Computed values

| compound | space group | case | functional | result | measured |
|---|---|---|---|---|---|
| Sr-Rh-Zn-Ga compound Sr2Rh3ZnGa4 | #115 | - | r²SCAN | resistivity–mean free path product along the worst axis 27.0 ×10⁻¹⁶ Ω m² | - |
| Mg8Mn3O11 (magnesium manganese oxide) | #166 | - | r²SCAN+U | mean Bader charge on magnesium atoms 1.75 e; mean Bader charge on manganese atoms 1.47 e; mean Bader charge on oxygen atoms -1.67 e | - |
| GeP | R3m | - | GGA-PBEsol | density of states within about 0.2 eV of the Fermi energy 0.053 states/eV per atom | - |
| PtTeICl | #11 | - | rev-vdW-DF2 | total magnetic moment per atom 0.00 μB per atom | - |
| RuAsSe | #14 | - | r²SCAN | a 6.103 Å; b-axis lattice constant 6.088 Å; lattice parameter c 6.172 Å; crystal density 7.991 g cm⁻³; nearest-neighbor distance averaged over all atoms 2.448 Å; β (conventional cell) 112.5 deg | density = 8.11 g/cm³ (arsenopyrite type, 298 K, X-ray density) |
| Pb2HgO2Cl2 | C2/m | at 300 K | r²SCAN+rVV10 | frequency at 50% cumulative lattice thermal conductivity for 100 nm grains 41 cm^-1; frequency at 90% cumulative lattice thermal conductivity for 100 nm grains 298 cm^-1 | - |
| Y6In3O2 (yttrium indium oxide) | #139 | - | r²SCAN | average volume per atom 24.6 Å3/atom | - |
| CsNpSbO6 | #74 | - | r²SCAN shifted to the HSE06 gap | long-wavelength refractive index 2.00; optical permittivity ε_opt 4.01; refractive index at 589 nm 2.07; long-wavelength birefringence 0.017; birefringence Δn at 589 nm 0.030; ν_d 18 | - |
| SnP3 (tin triphosphide) | #166 | - | PBEsol+SOC | unscreened plasma energy ħω_pl 3.5 eV; rms electron speed at E_F 0.60 ×10⁶ m/s; sum of the spin-up and spin-down DOS at the Fermi energy 0.26 per eV per atom; total e–ph coupling constant 0.44; electron–phonon transport coupling constant λ_tr 0.40; phonon energy at which the cumulative transport electron-phonon coupling reaches half its total 17 meV | - |
| Hf-Nb-Zn compound Hf2Nb2Zn | #139 | - | r²SCAN | unscreened plasma energy ħω_pl 5.2 eV; rms electron speed at E_F 0.42 ×10⁶ m/s; sum of the spin-up and spin-down DOS at the Fermi energy 1.09 per eV per atom; total e–ph coupling constant 0.87; electron–phonon transport coupling constant λ_tr 0.85; phonon energy at which the cumulative transport electron-phonon coupling reaches half its total 16 meV | - |
| W3MoC4 | Cmm2 | - | r²SCAN | bulk resistivity at room temperature 12.2 micro-ohm cm | - |
| YTeSe | Immm | - | r²SCAN+rVV10 | reflectance trough wavelength 470 nm; reflectance at the local minimum of the reflection spectrum 22 % | - |